DFT results

We ran PBEsol+DMFT on a (110) surface slab of Al2Co3Mg (≈8 Å thick, Al → Tl substitution at the outermost Al sites) and found that its electronic heat capacity coefficient γ is 48.498 mJ/(mol K²).
We ran PBEsol+DMFT on Fe3Ir4Co [I4/mmm] and found that its electronic heat capacity coefficient γ is 48.528 mJ/(mol K²).
We ran r2SCAN on In3MgY6 [P21/m] and found that its energy above hull is 71 meV/atom, its cohesive energy is 3.76 eV/atom, its states at Fermi level is 0.73 per eV per atom, its unenhanced Sommerfeld coefficient is 17.1 mJ/(mol K²) and its density is 5.36 g/cm³.
We ran PBEsol+DMFT on Cu7Co [Fmmm] and found that its electronic heat capacity coefficient γ is 69.512 mJ/(mol K²).
We ran r2SCAN on Sn2In3RhSr3 [P-62m] and found that its energy above hull is 69 meV/atom, its cohesive energy is 3.33 eV/atom, its states at Fermi level is 0.70 per eV per atom, its unenhanced Sommerfeld coefficient is 14.85 mJ/(mol K²), its density is 6.33 g/cm³ and its formation energy with spin-orbit coupling is -0.610 eV/atom.
We ran r2SCAN on Bi2Ni4Zr3Sb2 [I-42m] and found that its isochoric heat capacity (50 K) is 75 J/(mol K), its isochoric heat capacity (100 K) is 175 J/(mol K), its isochoric heat capacity (200 K) is 242 J/(mol K), its isochoric heat capacity (298 K) is 260 J/(mol K), its isochoric heat capacity (600 K) is 271 J/(mol K) and its isochoric heat capacity (1000 K) is 273 J/(mol K).
When In3CuPt2La3 [P-62m] is calculated with r2SCAN, the energy above hull is 0.0 meV/atom, the cohesive energy is 4.73 eV/atom, the states at Fermi level is 0.52 per eV per atom, the unenhanced Sommerfeld coefficient is 10.98 mJ/(mol K²), the density is 9.41 g/cm³ and the formation energy with spin-orbit coupling is -0.910 eV/atom.
When CsK2VBr8 [P2/m] is calculated with r2SCAN+rVV10, the energy above hull is 31 meV/atom, the cohesive energy is 3.03 eV/atom, the states at Fermi level is 0.15 per eV per atom, the unenhanced Sommerfeld coefficient is 4.2 mJ/(mol K²) and the density is 4.03 g/cm³.
When Au3Mo4O12 [Im-3] (-2% biaxial strain parallel to (001)) is calculated with PBEsol+DMFT, the electronic heat capacity coefficient γ is 18.20 mJ/(mol K²).
When Al3WTi2 [R-3m] is calculated with PBEsol+DMFT, the electronic heat capacity coefficient γ is 13.062 mJ/(mol K²).
We ran r2SCAN on Li6GdB3O9 [P21/c] and found that its vibrational entropy (50 K) is 13 J/(mol K), its vibrational entropy (100 K) is 59 J/(mol K), its vibrational entropy (200 K) is 177 J/(mol K), its vibrational entropy (298 K) is 287 J/(mol K), its vibrational entropy (600 K) is 540 J/(mol K) and its vibrational entropy (1000 K) is 760 J/(mol K).
We ran r2SCAN on FeSc2Si2 [P4/mbm] and found that its energy above hull is 76 meV/atom, its cohesive energy is 5.06 eV/atom, its states at Fermi level is 0.42 per eV per atom, its unenhanced Sommerfeld coefficient is 4.95 mJ/(mol K²) and its density is 4.08 g/cm³.
When VSe2 [P42/mnm] is calculated with PBEsol+DMFT, the electronic heat capacity coefficient γ is 11.472 mJ/(mol K²).
When non-crystalline Se91P9 is calculated with r2SCAN+rVV10 (remark: a learned potential made the glass), the vibrational entropy at 300 K is 5.17 k_B per atom and the zero-point energy is 26.7 meV/atom.
We ran r2SCAN on SmPd2Ge2 [I4/mmm] and found that its energy above hull is 0.0 meV/atom, its states at Fermi level is 0.47 per eV per atom, its unenhanced Sommerfeld coefficient is 5.55 mJ/(mol K²) and its density is 9.10 g/cm³.
When IrY3Si2 [Pnma] is calculated with r2SCAN, the energy above hull is 35 meV/atom, the cohesive energy is 5.73 eV/atom, the states at Fermi level is 0.49 per eV per atom, the unenhanced Sommerfeld coefficient is 6.96 mJ/(mol K²), the density is 6.27 g/cm³ and the formation energy with spin-orbit coupling is -0.926 eV/atom.
We ran r2SCAN on Sn3Au4AgSr2 [P-4m2] and found that its energy above hull is 3 meV/atom, its cohesive energy is 3.55 eV/atom, its states at Fermi level is 0.35 per eV per atom, its unenhanced Sommerfeld coefficient is 8.3 mJ/(mol K²), its density is 9.63 g/cm³ and its formation energy with spin-orbit coupling is -0.563 eV/atom.
We ran r2SCAN+rVV10, harmonic, at constant volume on Mg6Se5S [C2/m] and found that its harmonic heat capacity at 298 K by r2SCAN is 280 J/(mol K).
We ran r2SCAN on ZnNi4Sr2Ge3 [P-4m2] and found that its energy above hull is 52 meV/atom, its cohesive energy is 3.96 eV/atom, its states at Fermi level is 0.65 per eV per atom, its unenhanced Sommerfeld coefficient is 15.3 mJ/(mol K²) and its density is 6.69 g/cm³.
We ran r2SCAN on Zn5Sr2Ge3 [Ibam] and found that its energy above hull is 6 meV/atom, its cohesive energy is 2.67 eV/atom, its states at Fermi level is 0.25 per eV per atom, its unenhanced Sommerfeld coefficient is 5.9 mJ/(mol K²) and its density is 6.00 g/cm³.
We ran r2SCAN on fluorite-type CoSi2 and found that its mean linear thermal expansion coefficient at 300 K is 7.828 10⁻⁶/K, its mean Grüneisen parameter at 300 K is 1.673, its heat capacity at constant pressure at 300 K is 64.23 J/(mol K) and its entropy at 298.15 K is 59.46 J/(mol K). Experiment gives it a linear thermal expansion coefficient of 10.04 10⁻⁶/K, a heat capacity of 65.47 J/(mol K) (298.15 K) and a standard entropy of 15.3 cal/(mol K) (CaF2 type, 298 K).
We ran r2SCAN on Zn2YLaAs2O2 [P4mm] and found that its isochoric heat capacity (50 K) is 53.6 J/(mol K), its isochoric heat capacity (100 K) is 112.8 J/(mol K), its isochoric heat capacity (200 K) is 162.4 J/(mol K), its isochoric heat capacity (298 K) is 180.0 J/(mol K), its isochoric heat capacity (600 K) is 194.4 J/(mol K) and its isochoric heat capacity (1000 K) is 197.6 J/(mol K).
We ran r2SCAN on BaMg5Ag2 [Immm] and found that its energy above hull is 25 meV/atom, its cohesive energy is 2.19 eV/atom, its states at Fermi level is 0.62 per eV per atom, its unenhanced Sommerfeld coefficient is 11.68 mJ/(mol K²) and its density is 3.85 g/cm³.
When ZrTiCu2 [P4/mmm] is calculated with r2SCAN, the energy above hull is 56 meV/atom, the cohesive energy is 4.64 eV/atom, the states at Fermi level is 0.52 per eV per atom, the unenhanced Sommerfeld coefficient is 4.92 mJ/(mol K²) and the density is 6.99 g/cm³.